First-principles data

K2PdSb2 (space group Cmcm)
functional: r²SCAN+rVV10
static relative permittivity: 14

lacroixite (NaAl(PO4)F)
functional: DFT-r2SCAN
static relative permittivity: 7

NaBeAs (space group P63/mmc)
functional: DFT-HSE06
static relative permittivity: 11

O2-lithium cobaltate (space group P63mc, hexagonal), -2.25% biaxial strain parallel to (0001)
functional: DFT-PBEsol
remark: doubtful
static relative permittivity: 15

MgHg2Cd2Te5 (space group I-4m2)
functional: DFT-r2SCAN
static relative permittivity: 14

cubic BAs (space group F-43m)
functional: DFT-PBEsol
static relative permittivity: 10

ordered Hf0.5Zr0.5O2 (space group P-4m2, tetragonal)
functional: DFT (LDA)
static relative permittivity: 46
lab value: Hf0.5Zr0.5O2 (alloy): static permittivity 61 (10 nm film, 1 kHz, zero bias, oxygen-deficient (0.1 s ozone dose), mixed orthorhombic/tetragonal, small-signal capacitance)

NbS2ICl (space group P-1, triclinic)
functional: r²SCAN+rVV10
static relative permittivity: 7

wurtzite aluminum nitride (space group P63mc, hexagonal), +0.75% biaxial strain parallel to (0001)
functional: r²SCAN+D3(BJ)
static relative permittivity: 8
lab value: unstrained AlN (wurtzite, P63mc): static permittivity 8.5 (300 K)

CsAgTa2O6 (space group R3m)
functional: DFT-r2SCAN
static relative permittivity: 52

Bi2SeS2 (space group R-3m)
functional: r²SCAN+D4
static relative permittivity: 60

Na3CuOTe (space group I4mm, tetragonal)
functional: DFT-r2SCAN
static relative permittivity: 7

zinc-blende ZnSe (space group F-43m), -3% biaxial strain in the (001) plane
functional: DFT-PBE
remark: doubtful
static relative permittivity: 10
lab value: unstrained ZnSe (zincblende, F-43m): static permittivity 9.2

NaAgBr2 (space group Pmmn, orthorhombic)
functional: DFT-r2SCAN
static relative permittivity: 7

Na2MgC2O6 (space group R-3)
functional: DFT-PBE
static relative permittivity: 8

Sb2SiO5 (space group C2/c, monoclinic)
functional: DFT-r2SCAN
static relative permittivity: 56